Simulation summary

BiY2Sb in #141 by r2SCAN+rVV10 => nearest-neighbour Y–Sb distance 3.09 Å, nearest-neighbour Y–Bi distance 3.12 Å
Al5Ni2VTi2 in #127 by DFT (r2SCAN) => nearest-neighbour Ni–Al distance 2.41 Å, nearest-neighbour Ti–Ni distance 2.50 Å, nearest-neighbour V–Al distance 2.70 Å